Simulation summary

[PBEsol] V2Ru (space group I4/mmm): cell volume = 77.77 Å³, number of atoms in the cell = 6
[r2SCAN+U] MgCsI3 (space group P63/mmc): unit-cell volume = 420.5 Å³, number of atoms in the cell = 10
[PBEsol] Pd5Y2Ge2 (space group P4/mmm): volume of the unit cell = 155.4 Å³, number of atoms in the cell = 9
[PET-MAD-S 1.6+D3(BJ) (machine-learned potential)] InKI3 (space group R3): cell volume V (hexagonal axes) = 1272 Å³, number of formula units Z = 6, volume per atom = 42.39 Å³
[PET-MAD-S 1.6 (machine-learned potential)] SnAu2SSe2 (space group Cmc21) (remark: doubtful: it relaxed to a cell whose proportions differ from the given one's by over 8%): volume of the conventional unit cell (Z = 4) = 713.5 Å³
[PBE] rock-salt TiN (space group Fm-3m): unit cell volume = 76.91 Å³, number of atoms in the cell = 8, volume per atom = 9.614 Å³
[PET-OMAD-S (machine-learned potential)] monoclinic ZrO2: conventional cell volume = 139.3 Å³, number of atoms in the cell = 12, volume per atom = 11.61 Å³
[r2SCAN] Cd2K3Cl7 (space group I4/mmm): unit cell volume = 696.2 Å³, number of formula units Z = 2
[r2SCAN] CuRuHf4 (space group P4/mmm): volume of the unit cell (6 atoms) = 111.3 Å³
[LDA] ZnCd3S3Se (space group Pm): cell volume = 185.0 Å³, number of formula units Z = 1
[HSE06] spinel Cd2SiO4: unit cell volume = 656.9 Å³, number of atoms in the cell = 56, volume per atom = 11.73 Å³
[r2SCAN] Sn3CaF12 (space group C2/m): cell volume (32 atoms) = 589.8 Å³
[r2SCAN] Mg2PI (space group R-3m): unit cell volume (hexagonal axes) = 616.1 Å³, number of formula units Z = 6
[PBEsol] NaMnPO5 (space group P-1): volume of the conventional unit cell (Z = 2) = 167.3 Å³
[PET-OMAD-S (machine-learned potential)] MgHfBi2 (space group R-3m): unit-cell volume (hexagonal axes) = 318.8 Å³, number of formula units Z = 3
[r2SCAN+U] Ca7Mg3O10 (space group P1): unit cell volume (20 atoms) = 251.4 Å³